Computed values

Zn2GaO2N [Cmc21], C on N's site, in equilibrium with the phases into which the crystal would decompose by r2SCAN with HSE06 band edges => formation energy (charge +1, Fermi level at VBM) 2.04 eV, formation energy (charge 0, Fermi level at VBM) 2.85 eV, formation energy (charge -1, Fermi level at VBM) 4.69 eV